{"formula": "La3Ge2Cl", "sg": "Immm", "case": "(011) surface", "xc": "r2SCAN", "surface energy per unit area [J/m^2]": 0.74}
{"formula": "LaAlCl6", "sg": "Fm-3m", "xc": "evGW@r2SCAN", "calculated Eg^dir [eV]": 7.932}
{"formula": "AlZrY", "sg": "#129", "xc": "PBEsol", "formation energy [eV/atom]": -0.27}
{"formula": "In4Se3S2", "sg": "#12", "xc": "r2SCAN+rVV10", "hyperbolic bandwidth [eV]": 0.00, "average interband ε₂ between 800 and 2500 nm": 10}
{"formula": "A15 Mo3Ge", "sg": "#223", "case": "dilute boron at the germanium position (B_Ge)", "xc": "r2SCAN", "dissolution energy at saturation [eV]": 1.73, "solute-induced volume change [Å³ per solute atom]": -6.7}
{"formula": "Cr3CoMg2S8", "sg": "#166", "xc": "r2SCAN", "magnesium electric field gradient (Vzz) [×10²¹ V/m²]": 0.079, "asymmetry parameter η of the Mg EFG tensor": 0.00, "Mg quadrupolar coupling magnitude [MHz]": 0.379, "highest NQR transition frequency for Mg [MHz]": 0.114, "cobalt electric field gradient (Vzz) [×10²¹ V/m²]": -0.49, "asymmetry parameter η of the Co EFG tensor": 0.00}
{"formula": "SbOF3", "sg": "#63", "xc": "r2SCAN+rVV10", "average Bader volume per Sb atom [Å³]": 8.4, "average Bader volume per O atom [Å³]": 14.5, "average Bader volume per F atom [Å³]": 13.6}
{"formula": "a-Y2O3-ZrO2-La2O3 (26.7 mol% Y2O3 and 21.5 mol% La2O3, balance ZrO2)", "xc": "r2SCAN+rVV10", "remark": "a learned potential made the glass; this method failed its lab check; its conductivities tend to be low", "600 K thermal conductivity by the Allen-Feldman (AF) method [W/(m·K)]": 0.963}
{"formula": "CoPtNiSi3", "sg": "Pmm2", "case": "-1.2% uniaxial strain along [100]", "xc": "r2SCAN", "volume [Å^3/atom]": 13.5}
{"formula": "a-SiO2-K2O-MgO (17.6 mol% K2O and 10.6 mol% MgO, balance SiO2)", "xc": "r2SCAN+rVV10", "remark": "a learned potential made the glass; the cells have voids", "specific heat capacity in the harmonic approximation at 500 K [J/(g K)]": 0.926, "specific heat capacity in the harmonic approximation at 600 K [J/(g K)]": 0.976}
{"formula": "Ti3Mn2In", "sg": "P3m1", "xc": "r2SCAN", "shear modulus μ [GPa]": 50, "Young modulus [GPa]": 126}
{"formula": "CdMg2O3", "sg": "#9", "xc": "r2SCAN", "C11 [GPa]": 191, "C12 [GPa]": 94.8, "C13 [GPa]": 72.7, "C22 [GPa]": 190, "C23 [GPa]": 76.3, "C33 [GPa]": 196}
{"formula": "monoclinic ZrO2", "sg": "P21/c", "case": "Si on Zr's site next to Ti on Zr's site", "xc": "PBE0", "remark": "the host may rearrange around Si_Zr–Ti_Zr(+2)", "pairing energy for (Si_Zr–Ti_Zr)^+2 from Si_Zr^+1 + Ti_Zr^+1 (isolated defects minus complex) [eV]": 0.31}
{"formula": "TaNiSr2O6", "sg": "#87", "xc": "r2SCAN", "volume [Å^3/atom]": 12.0}
{"formula": "tetragonal strontium hafnium oxide", "sg": "#140", "xc": "GLLB-SC", "remark": "doubtful", "hole conductivity effective mass (directional harmonic mean) [m_0]": 2.860}
{"formula": "PtRh2Sc5", "sg": "#140", "xc": "r2SCAN", "interband imaginary permittivity ε″ at 0.5 eV": 65, "interband imaginary permittivity ε″ at 0.75 eV": 53, "interband imaginary permittivity ε″ at 1 eV": 44, "interband imaginary permittivity ε″ at 1.25 eV": 28, "interband imaginary permittivity ε″ at 1.5 eV": 24, "interband imaginary permittivity ε″ at 2 eV": 19}
{"formula": "InGdBr6", "sg": "#5", "xc": "r2SCAN+rVV10 shifted to the HSE06 gap", "refractive index at 589 nm nearly normal to the ab plane": 1.98, "refractive index for 589 nm light polarised at an angle of 4° to the a-axis": 2.02, "nb(589 nm)": 2.02}
{"formula": "AuCuLa6", "sg": "#139", "xc": "r2SCAN", "nearest-neighbour La–Au distance [Å]": 3.22, "nearest-neighbour La–Cu distance [Å]": 3.22, "shortest La–La distance [Å]": 3.55}
{"formula": "Gd3BiO7", "sg": "P-1", "xc": "r2SCAN and HSE06", "static dielectric constant ε0": 18.1}
{"formula": "Ba3GeN", "sg": "C2/m", "xc": "r2SCAN+rVV10", "germanium electric field gradient (Vzz) [×10²¹ V/m²]": 4.85, "asymmetry parameter η of the Ge EFG tensor": 0.02, "Ge quadrupolar coupling magnitude [MHz]": 23.0, "highest NQR transition frequency for Ge [MHz]": 3.83, "nitrogen electric field gradient (Vzz) [×10²¹ V/m²]": -0.79, "asymmetry parameter η of the N EFG tensor": 0.77}
{"formula": "Np(HF2)F4", "sg": "C2/m", "xc": "r2SCAN+rVV10", "μ0M [T]": 0.22}
{"formula": "IrLaGe3", "sg": "#107", "xc": "r2SCAN", "Fermi-level DOS including spin-orbit effects [per eV per atom]": 0.27}
{"formula": "CrMgF4", "sg": "#15", "case": "temp. 600 K", "xc": "r2SCAN+U", "κ_lat [W/(m·K)]": 2.4, "κL (isotopically pure) [W/(m·K)]": 2.4, "phonon thermal conductivity for a grain size of 100 nm [W/(m·K)]": 2.2, "lattice contribution to the thermal diffusivity [mm²/s]": 0.73, "CV [MJ/(m³ K)]": 3.33, "heat-capacity-weighted anharmonic phonon linewidth as a percentage of frequency": 6.0}
{"formula": "MoSn4Cd6Ag12SiTe12Se12", "sg": "#5", "xc": "r2SCAN+rVV10", "shear modulus μ [GPa]": 12, "Young modulus [GPa]": 33}
{"formula": "Zn3V2O8", "sg": "Cmce", "case": "holes", "xc": "HSE06 + spin-orbit coupling", "(PF/τ)_max (300 K) [×10¹⁰ W/(m K² s)]": 8.2, "(PF/τ)_max (600 K) [×10¹⁰ W/(m K² s)]": 20, "(PF/τ)_max (900 K) [×10¹⁰ W/(m K² s)]": 28}
{"formula": "C11H16Cl3N3OV", "sg": "#4", "xc": "r2SCAN+rVV10", "volume [Å^3/atom]": 10.5}
{"formula": "Al2In3Sb5", "sg": "#119", "xc": "HSE06", "volume [Å^3/atom]": 32.7}
{"formula": "AuTa", "sg": "#123", "xc": "SCAN", "remark": "doubtful: it includes the strain energy of another functional's geometry", "formation energy [eV/atom]": -0.16}
{"formula": "U2AgRb2S6", "sg": "#12", "xc": "r2SCAN+rVV10", "average QTAIM charge of Rb [e]": 0.83, "average QTAIM charge of Ag [e]": 0.50, "average QTAIM charge of U [e]": 2.16, "average QTAIM charge of S [e]": -1.08}
{"formula": "In2AuPd", "sg": "#225", "xc": "MACE-MPA-0 (machine-learned potential)", "remark": "without LO-TO splitting", "maximum zone-center phonon frequency (no LO-TO splitting) [cm^-1]": 119}
{"formula": "NbTaAg6Te8", "sg": "#115", "xc": "r2SCAN+rVV10 shifted to the HSE06 gap", "calculated blueshift of the absorption onset from the bandgap [eV]": 0.54, "direct absorption edge (α = 10 μm⁻¹) [eV]": 2.48, "direct optical absorption coefficient α at λ = 589 nm [per μm]": 0.17, "ideal solar cell efficiency for a 0.5 μm thick absorber with direct absorption only [%]": 13.9}
{"formula": "HgAg2GeTe4", "sg": "#82", "xc": "r2SCAN+rVV10", "hull distance [meV per atom]": 7, "cohesive energy per atom [eV/atom]": 2.73, "volumetric mass density [g/cm3]": 6.55, "formation energy E_f calculated with spin–orbit coupling (SOC) [eV/atom]": -0.090}